Calculated properties

Task: estimate the vdW-DF-C09 result for the Hf-Ti-Pt compound Hf₂TiPt₉ (P3̄m1) (remark: doubtful: it includes the strain energy of another functional's geometry).
Answer: energy of mixing ΔE_mix (reference states: TiPt₃ and HfPt₃, both in space group Pm3̄m) 4.739 meV/atom